Calculated properties

Crystal  Symmetry  Method  Remark  Result
europium selenide EuSe₂  I4/mmm  PBEsol+SOC  another spin order may be lower  magnetic moment per formula unit 6.32 μB
Fe₆GeSn  P4/mmm  DFT (PBEsol)  -  total magnetic moment 11.37 μB per formula unit